* CdSb₂O₆ (P-31m, No. 162): r²SCAN maximum directional lattice thermal conductivity at 300 K from the Boltzmann transport equation with r2SCAN 11.67 W m-1 K-1